DFT results

| Formula | Space group | Functional | Result |
|---|---|---|---|
| Y4AsS3 | I4/mmm | optB88-vdW | cell volume V (16 atoms) 353.2 Å³; volume per atom 22.08 Å³ |
| C24H30B2N2O2 | P-1 | r2SCAN+rVV10 | cell volume V (60 atoms) 492.0 Å³; volume per atom 8.200 Å³ |
| tetragonal IrNaSi3 | I4mm, tetragonal | DFT-PBEsol | cell volume V (10 atoms) 166.7 Å³; volume per atom 16.67 Å³ |
| Sc3GaN | Pm-3m | DFT (r2SCAN) | cell volume V 83.39 Å³; number of atoms in the cell 5; volume per atom 16.68 Å³ |
| rhombohedral RhCsTe2 | R-3m, rhombohedral | DFT (r2SCAN) | cell volume V (hexagonal axes) 373.3 Å³; number of formula units Z 3; volume per atom 31.11 Å³ |
| tetragonal Ga4FeScSi | P4/mmm, tetragonal | DFT (r2SCAN) | cell volume V (Z = 1) 111.0 Å³ |
| triclinic Li5N3H4 | P1, triclinic | DFT-PBE | cell volume V 97.92 Å³; number of atoms in the cell 12 |
| orthorhombic Ga2Ir | Cmcm, orthorhombic | DFT (r2SCAN) | cell volume V (36 atoms) 550.8 Å³ |